Computed values

[r2SCAN] Al1 Fe2 Ni1 (P4/mmm, #123): resistivity times mean free path along worst axis = 12.4 ×10⁻¹⁶ Ω m², spin polarisation of current = 6 %
[r2SCAN] As1 Ga1 O4 (I-4, #82): elastic constant (C16) = 0.0 GPa